Simulation summary

Within HSE06, tetragonal NaAuO<sub>2</sub> (I4<sub>1</sub>/amd) is found to have a phonon thermal conductivity in the direction of highest conductivity at 300 K from HSE06 Boltzmann transport calculations of 5.76 W m-1 K-1.
monoclinic SiPN<sub>3</sub> (P2<sub>1</sub>) was studied in HSE06, where its phonon thermal conductivity in the direction of highest conductivity at 300 K from HSE06 Boltzmann transport calculations equals 119.11 W m-1 K-1.
rhombohedral CoBO<sub>3</sub> (R-3c) (temperature: 300) was studied in HSE06, where its phonon thermal conductivity in the direction of highest conductivity at 300 K from HSE06 Boltzmann transport calculations equals 73.51 W m-1 K-1, its orientation-averaged phonon thermal conductivity at 300 K excluding phonon-isotope scattering (BTE with the HSE06 hybrid functional) equals 71.73 W m-1 K-1, its four-phonon scattering rate normalized to the total rate for heat-carrying phonons at 300 K (BTE at the HSE06 level) equals 2.0 %, its phonon mean free path at 50% cumulative lattice thermal conductivity at 300 K (BTE, HSE06) equals 130.8 nm, its lattice thermal conductivity along the a axis at 300 K from the Boltzmann transport equation with HSE06 equals 73.51 W m-1 K-1 and its phononic thermal conductivity κ<sub>ph</sub> parallel to the crystallographic b axis at 300 K from the BTE at the HSE06 level equals 73.51 W m-1 K-1.